formula  symmetry  functional  cell volume (8 atoms) [Å³]
Ge7Si  P3m1  GFN1-xTB (tight binding)  192.1